[r2SCAN+rVV10 with HSE06 band edges] TeSe2 (R-3m), interstitial Cu: (+/0) level relative to the valence band maximum = 0.41 eV, (+/0) level's depth below the conduction band minimum = 0.00 eV
[DD-RSH-CAM] BaSr3Ti4O12 (P4/mmm, #123), vacant O site, Wyck. 2h, x/a = 0.5, y/b = 0.5, z/c = 0.25 (remark: further charges may be stable; By its imaginary polar vibration the perfect crystal would distort at 0 K, and these numbers are for the undistorted form): (2+/+) level relative to the valence band maximum = 4.20 eV, (2+/+) level's depth below the conduction band minimum = 0.00 eV, (+/0) level relative to the valence band maximum = 4.20 eV, (+/0) level's depth below the conduction band minimum = 0.00 eV
[r2SCAN with HSE06 band edges] Na4CdU3N8 (R-3m), C on N's site, site 6c at 0 0 0.23 (remark: further charges may be stable): (3+/-) level relative to the valence band maximum = 0.59 eV, (3+/-) level's depth below the conduction band minimum = 1.68 eV
[HSE] GaAl2N3 (Cm), interstitial N (remark: further charges may be stable): (0/-) level relative to the valence band maximum = 2.88 eV, (0/-) level's depth below the conduction band minimum = 1.81 eV
[HSE] baddeleyite-type HfO2, N atom occupying an O lattice site: (4+/2+) level relative to the valence band maximum = 1.26 eV, (4+/2+) level's depth below the conduction band minimum = 4.43 eV, (2+/-) level relative to the valence band maximum = 1.71 eV, (2+/-) level's depth below the conduction band minimum = 3.97 eV
[HSE] Ba2TiO4 (P2_1/c, #14), Cr atom occupying a Ti lattice site (remark: further charges may be stable): (-/2-) level relative to the valence band maximum = 4.98 eV, (-/2-) level's depth below the conduction band minimum = 0.78 eV, (2-/4-) level relative to the valence band maximum = 5.56 eV, (2-/4-) level's depth below the conduction band minimum = 0.21 eV
[HSE] trirutile Li2GeF6, As atom occupying a Ge lattice site: (+/-) level relative to the valence band maximum = 5.41 eV, (+/-) level's depth below the conduction band minimum = 3.40 eV
[r2SCAN with HSE06 band edges] SrSi7N10 (Pc, #7), S atom occupying a N lattice site, Wyckoff position 2a (0.2, 0.16, 0.33): (+/-) level relative to the valence band maximum = 3.66 eV, (+/-) level's depth below the conduction band minimum = 1.67 eV